vdW-DF-cx predicts that trigonal AuInNi2Sb (#156) has an E_f of -0.04 eV/atom.